Simulation summary

## TlMn2O4 [No. 15]
r2SCAN+U results
density of states at the Fermi energy including spin-orbit interaction: 0.14 per eV per atom